{"compound": "AlGa3N3P", "space_group": "P3m1, trigonal", "method": "DFT-r2SCAN", "unit cell volume (8 atoms) [Å³]": 104.4}
{"compound": "BiHf4Ir4Sb3", "space_group": "P-43m, cubic", "method": "r2SCAN+rVV10", "cell volume V (Z = 1) [Å³]": 251.3, "volume per atom [Å³]": 20.94}
{"compound": "Co3Li2NbO8", "space_group": "P63mc, hexagonal", "method": "r2SCAN+rVV10", "cell volume (Z = 2) [Å³]": 258.4}
{"compound": "SeTeW", "space_group": "Cm, monoclinic", "method": "r2SCAN+D3(BJ)", "unit-cell volume (12 atoms) [Å³]": 283.1}
{"compound": "AlB3N4", "space_group": "P-43m, cubic", "method": "PBEsol+D3(BJ)", "unit cell volume [Å³]": 55.11, "number of formula units Z": 1}
{"compound": "KSiF5·H2O", "space_group": "Cm, monoclinic", "method": "r2SCAN+rVV10", "volume of the conventional unit cell [Å³]": 215.8, "number of atoms in the cell": 20}
{"compound": "CsYRuH6", "space_group": "F-43m", "method": "N12", "volume of the conventional unit cell (Z = 4) [Å³]": 445.6}
{"compound": "Ni3Ta", "space_group": "Fmmm, orthorhombic", "method": "DFT-HSE06", "unit-cell volume (16 atoms) [Å³]": 191.1}
{"compound": "AuCl3Li2", "space_group": "P-3m1, trigonal", "method": "SevenNet-l3i5 (machine-learned potential)", "conventional cell volume (6 atoms) [Å³]": 113.1, "volume per atom [Å³]": 18.86}
{"compound": "EuBiW2O9", "space_group": "Pnma", "method": "DFT-PBEsol", "cell volume V (Z = 4) [Å³]": 725.4, "volume per atom [Å³]": 13.95}
{"compound": "O4ScTa", "space_group": "Cmmm, orthorhombic", "method": "DFT-PBE", "unit-cell volume [Å³]": 146.3, "number of formula units Z": 2}
{"compound": "MgSb2Se4", "space_group": "Cmc21, orthorhombic", "method": "r2SCAN+rVV10", "volume of the unit cell (28 atoms) [Å³]": 753.8, "volume per atom [Å³]": 26.92}
{"compound": "Al3GaSb4", "space_group": "P-43m, cubic", "method": "DFT-r2SCAN", "unit cell volume [Å³]": 234.2, "number of formula units Z": 1, "volume per atom [Å³]": 29.28}
{"compound": "cubic CNb", "method": "DFT-PBEsol", "unit cell volume [Å³]": 87.93, "number of atoms in the cell": 8}
{"compound": "Ag2Br6InSc", "space_group": "R3, rhombohedral", "method": "DFT-PBEsol", "unit cell volume (hexagonal axes, Z = 3) [Å³]": 851.3}
{"compound": "GaSbSeTe2", "space_group": "R3m, rhombohedral", "method": "DFT (LDA)", "unit cell volume (hexagonal axes) [Å³]": 395.2, "number of atoms in the cell": 15, "volume per atom [Å³]": 26.35}
{"compound": "FeGe4La2Rh", "space_group": "Amm2, orthorhombic", "method": "MACE-MPA-0 (machine-learned potential)", "conventional cell volume [Å³]": 327.3, "number of formula units Z": 2, "volume per atom [Å³]": 20.46}
{"compound": "layered LiNbO2", "method": "PET-OMat-S+D3(BJ) (machine-learned potential)", "unit cell volume (Z = 2) [Å³]": 76.07}
{"compound": "2H-Se2W", "method": "HSEsol", "unit cell volume (Z = 2) [Å³]": 123.0}
{"compound": "ordered In0.2Ga0.8As", "space_group": "I-4m2, tetragonal", "method": "r2SCAN+D4", "conventional cell volume [Å³]": 471.1, "number of atoms in the cell": 20}
{"compound": "Al2AsIn2Sb3", "space_group": "Pmm2, orthorhombic", "method": "DFT-PBEsol", "unit cell volume [Å³]": 240.3, "number of formula units Z": 1}
{"compound": "Al3Y3AgCuIn", "space_group": "P-6", "method": "DFT-PBEsol", "unit-cell volume [Å³]": 184.5, "number of formula units Z": 1}
{"compound": "GaSb", "space_group": "I-4m2, tetragonal", "method": "r2SCAN+D3(BJ)", "unit cell volume (4 atoms) [Å³]": 91.61, "volume per atom [Å³]": 22.90}
{"compound": "zinc blende BP", "method": "DFT-r2SCAN", "cell volume (Z = 4) [Å³]": 93.28}
{"compound": "Ag4As2Hg", "space_group": "R-3m, rhombohedral", "method": "DFT-r2SCAN", "unit-cell volume (hexagonal axes) [Å³]": 403.7, "number of formula units Z": 3}
{"compound": "ScSi", "space_group": "Pnma, orthorhombic", "method": "DFT-r2SCAN", "conventional cell volume (Z = 4) [Å³]": 144.4}
{"compound": "Cl3Er", "space_group": "C2/m, monoclinic", "method": "AM05", "remark": "it relaxed far from the starting structure", "unit cell volume (Z = 4) [Å³]": 789.3}
{"compound": "V3Nb7", "space_group": "C2/m", "method": "SevenNet-l3i5 (machine-learned potential)", "cell volume V (Z = 2) [Å³]": 337.9}
{"compound": "AgLa3O5", "space_group": "I4132, cubic", "method": "DFT-r2SCAN", "cell volume V (Z = 8) [Å³]": 1375}
{"compound": "Au4AgSn", "space_group": "C2/m", "method": "SevenNet-0 (machine-learned potential)", "unit cell volume (12 atoms) [Å³]": 229.5}
{"compound": "Nb2WFe5B2", "space_group": "P4/mbm", "method": "DFT-r2SCAN", "unit cell volume [Å³]": 227.4, "number of atoms in the cell": 20, "volume per atom [Å³]": 11.37}
{"compound": "CuGe2La2Ni", "space_group": "P-6m2, hexagonal", "method": "SevenNet-l3i5 (machine-learned potential)", "unit cell volume (Z = 1) [Å³]": 130.1}